DFT results

compound  space group  method  electronic specific heat coefficient [mJ/(mol K²)]
Ru2CuAl3  Cmmm, no. 65  PBEsol+DMFT  5.178